Q: What does DFT-HSE06 give for Y2Co2Sn2C (space group C2/m)?
A: The calculated E_gap is 0.00 eV.

Task: estimate the r2SCAN+U result for Ca(VO)2(PO4)2 (space group Fdd2).
Answer: enthalpy of formation -2.73 eV per atom

Task: estimate the r2SCAN+rVV10 with HSE06 band edges result for the ZrSeS/MgAl2Se4 vdW heterojunction (remark: unreliable, as it has next to no gap; this method failed a lab check: barrier for holes).
Answer: valence band offset of MgAl2Se4 with respect to ZrSeS 0.782 eV

Q: What does r2SCAN+rVV10 give for Ag3PuBr7 (space group Cm)?
A: The Pu spin moment magnitude (with SOC) is 3.88 μ_B.

Task: estimate the PET-MAD-S 1.6+D3(BJ) (machine-learned potential) result for Bi3InS6 (space group R3m) (+4.5% biaxial strain in the (0001) plane).
Answer: lowest zone-center optical phonon frequency (negative if imaginary) 17.87 cm-1

Q: What does DFT-r2SCAN give for Sc5Tc2O12 (space group C2/m)?
A: The me* along a is 1.2 m0, the electron mass parallel to the b-axis is 4.9 m0 and the effective mass of electrons along the ab-plane normal is 14 m0.

Q: What does rVV10 give for Sn4SSe7 (space group P3m1) (on the lattice of Pt4SSe7)?
A: The calculated E_gap is 0.00 eV.

Task: estimate the DFT-r2SCAN result for Ti3Sb (space group Pm-3n).
Answer: bulk modulus B0 120 GPa

Q: What does r2SCAN+rVV10 give for SiC(100) [F-43m] deposited on InGaAs2(100) [zincblende (110)]?
A: The shortest interatomic distance across the interface is 1.83 Å.

Task: estimate the r2SCAN+rVV10 result for GeSeBr2 (space group Pnna).
Answer: EFG Vzz (Br) 55.7 ×10²¹ V/m², asymmetry parameter η of the Br EFG tensor 0.08, magnitude of e²qQ/h at the Br site 416 MHz and highest Br NQR frequency 208 MHz

Q: What does DFT-r2SCAN give for Pt2ZnIn2 (space group Immm)?
A: The plasma frequency is 6.88 eV, the square root of the mean-square Fermi velocity is 10.5 ×10⁵ m/s, the resistivity–mean free path product (ρλ) is 11.5 ×10⁻¹⁶ Ω m², the smallest principal plasma frequency is 5.17 eV, the ωp,max is 7.78 eV and the ρ × λ (best axis) is 8.82 ×10⁻¹⁶ Ω m².

Q: What does WC give for Ti3N (space group P6322)?
A: The DOS within ~0.2 eV of EF is 0.592 states/eV per atom.